DFT results

r2SCAN meta-GGA run on IrSn2 in P42/mnm finished: electronic DOS in a window of about ±0.2 eV centered on the Fermi energy = 0.265 states/eV per atom, energy per atom referenced to the Fm-3m structure = 81.53 meV/atom
r2SCAN meta-GGA run on TaTiW2 in P2/m finished: electron-phonon resistivity at 300 K = 16.6 μΩ·cm
MACE-MPA-0 (machine-learned potential) run on RhSn2 in Fm-3m finished: Hill shear modulus = 25.74 GPa, Young's modulus (Voigt–Reuss–Hill average) = 70.21 GPa, energy per atom referenced to the Fddd structure = -60.46 meV/atom, VRH Poisson's ratio = 0.364, polycrystalline longitudinal elastic wave velocity vl = 3.720 km s⁻¹, transverse wave speed cT in a polycrystalline solid = 1.722 km s⁻¹
r2SCAN meta-GGA run on Ti5Al2CN2 in R-3m, (01-18) surface finished: WF = 3.26 eV